Simulation summary

crystal & space group & functional & energy above hull [meV/atom] & cohesive energy [eV/atom] & states at Fermi level [per eV per atom] & unenhanced Sommerfeld coefficient [mJ/(mol K²)] & density [g/cm³] \\
\hline
CrCoRh$_{2}$ & I4/mmm & r2SCAN meta-GGA & 46 & 4.84 & 0.72 & 6.76 & 9.99 \\